DFT results

According to r²SCAN, orthorhombic Sn5InSr2 (space group Immm, No. 71) has a real part ε_1 of the complex permittivity for 633 nm light of -23 and an imaginary relative permittivity (2nk) at 633 nm of 16.
At the r²SCAN level, orthorhombic Pt5Nb (space group Cmmm, No. 65) shows a real part ε_1 of the complex permittivity for 633 nm light of 3.5 and an imaginary relative permittivity (2nk) at 633 nm of 38.